compound & space group & system & method & remark & result \\
\hline
SnInCu & Ima2 & - & DFT (r2SCAN) & - & density of states within about 0.2 eV of the Fermi level 0.359 states/eV per atom \\
RaBaO4 (201) surface & P2_1/m & - & band alignment in G0W0 (on r2SCAN's bands) & - & surface ionisation energy by G0W0 at the most stable face 5.34 eV; surface electron affinity by G0W0 -0.69 eV \\
ordered BaSe0.8S0.2 & Immm & interstitial Ba (Ba_i), under the most favorable growth conditions for the defect & r2SCAN+rVV10 with HSE06 band edges & further charges may be stable & formation energy with Fermi level at valence band top (charge +2) -1.70 eV; formation energy with Fermi level at valence band top (charge +1) 0.91 eV; formation energy with Fermi level at valence band top (charge 0) 3.73 eV \\
Chevrel-phase Mo6SrS8 & - & - & DFT (r2SCAN) & - & magnetisation 0.071 T; spin polarisation at Fermi level -19 % \\
PrPdZn & P-62m & - & DFT (r2SCAN) & - & rms displacement along one axis at 0 K (Pr) 0.038 Å; rms displacement along one axis at 0 K (Pd) 0.043 Å; rms displacement along one axis at 0 K (Zn) 0.051 Å \\
Pt6GdCe & P4/mmm & - & DFT (r2SCAN) & - & electrons per atom (filled shells, Gd 4f) 7.1; band centre from the Fermi level (filled shells, Gd 4f) -4.27 eV; electrons per atom (filled shells, Pt 5d) 8.9; band centre from the Fermi level (filled shells, Pt 5d) -3.11 eV \\
Tl4GeSiS6 & P1 & - & r2SCAN+rVV10 shifted to the HSE06 gap & - & refractive index at 589 nm (at 32° from b) 2.72; refractive index at 589 nm (at 49° from a) 2.77; refractive index at 589 nm (at 26° from c) 2.96 \\
FeMn4Ge3 & P-31m & - & DFT (r2SCAN) & - & mean Bader basin volume (Mn) 12.3 Å³; mean Bader basin volume (Fe) 11.4 Å³; mean Bader basin volume (Ge) 16.8 Å³ \\
amorphous As32Ge18S50 & - & - & r2SCAN+rVV10 & a learned potential made the glass & electronic dielectric constant 6.26; static dielectric constant 8.56 \\
DyLa2Cs3Te6 & C2/m & - & r2SCAN+rVV10 & - & mean Bader basin volume (Cs) 40.8 Å³; mean Bader basin volume (La) 23.9 Å³; mean Bader basin volume (Dy) 18.4 Å³; mean Bader basin volume (Te) 51.3 Å³ \\
Na2Pd(NO2)4 & Pna21 & - & hybrid DFT (HSE06) & - & calculated band gap 3.69 eV \\
AlHfAu2 & Fm-3m & - & rVV10 & - & energy of formation -0.46 eV per atom \\
CdO & F-43m & holes & r2SCAN with spin–orbit coupling & The undoped crystal's own electrons and holes change the coefficient by 10 μV/K or more up to 10¹⁹ per cm³ at 300 K, up to 10²⁰ at 600 K and up to 10²⁰ at 900 K, and the second set's often at heavier doping and lower temperature too. Those values, of which some even have their sign reversed, hang on the gap, and on giving electrons and holes the same relaxation time. r2SCAN usually makes a gap too narrow. HSE06 gives these bands a gap of 0.97 eV & Seebeck coefficient at 900 K (doping 1e+18 per cm³) -66 μV/K; Seebeck coefficient at 900 K (doping 1e+19 per cm³) -49 μV/K; Seebeck coefficient at 900 K (doping 1e+20 per cm³) 156 μV/K; Seebeck coefficient at 900 K (doping 1e+21 per cm³) 222 μV/K \\
β-MoO3 & P2_1/c & 600 K & DFT (r2SCAN) & - & frequency below which heat is carried (50%) 119 cm-1; frequency below which heat is carried (90%) 700 cm-1 \\
NbTeO5 & P1 & - & DFT (r2SCAN) & - & energy above hull 51 meV/atom; cohesive energy 5.17 eV/atom; density 5.70 g/cm³; formation energy with spin-orbit coupling -1.884 eV/atom \\
ordered In0.25Ga0.75N & Cm & - & r2SCAN with spin–orbit coupling & - & undoped carriers of each sign (900 K) 7e+15 per cm³ \\